Crystal; Symmetry; Theory; Result
Cs2SrF4; I4/mmm, tetragonal; r²SCAN; "unit cell volume 335.7 Å³; number of formula units Z 2"
BaIn2P2; C2/m, monoclinic; GGA-PBEsol; "volume of the unit cell 272.5 Å³; number of atoms in the cell 10"
K3IBr6; P21/c, monoclinic; r2SCAN+rVV10; unit cell volume (20 atoms) 723.2 Å³
K2BaZn2O4; C2/m; r²SCAN; "volume of the conventional unit cell 324.4 Å³; number of atoms in the cell 18; volume per atom 18.02 Å³"
Rb2AuF5; P4/mmm, tetragonal; r2SCAN+rVV10; "unit cell volume 157.8 Å³; number of atoms in the cell 8"
LuScB2O6; R-3, rhombohedral; GGA-PBEsol; cell volume (hexagonal axes, Z = 3) 317.6 Å³
ScZn3AlO6; R3m, rhombohedral; r²SCAN; "unit cell volume (hexagonal axes) 370.5 Å³; number of atoms in the cell 33; volume per atom 11.23 Å³"
Sr2RhCu; P63/mmc, hexagonal; vdW-DF3-opt2; "unit cell volume (Z = 2) 241.6 Å³; volume per atom 30.20 Å³"
Lu3Si; Pm-3m, cubic; PET-MAD-S 1.6 (machine-learned potential); "unit cell volume 90.63 Å³; number of formula units Z 1"
Ba2P6O17; P21, monoclinic; r²SCAN; cell volume V (50 atoms) 712.5 Å³
LaB3O6 (lanthanum metaborate); C2, monoclinic; r²SCAN; volume of the conventional unit cell (Z = 2) 204.2 Å³
Sr2Cu2Ga; P-3m1; r²SCAN; "conventional cell volume 139.8 Å³; number of formula units Z 1"
Ag6TeO6; R-3; GGA-PBEsol; "conventional cell volume (hexagonal axes) 547.8 Å³; number of atoms in the cell 39"
BaSr2Ti3O9; P-3m1, trigonal; GGA-PBEsol; unit cell volume (Z = 1) 181.8 Å³
AuInO2; P3m1, trigonal; MACE-MPA-0 (machine-learned potential); volume of the unit cell (Z = 1) 72.24 Å³
Pt6Cu5Ga; Immm, orthorhombic; r²SCAN; unit-cell volume (Z = 2) 326.6 Å³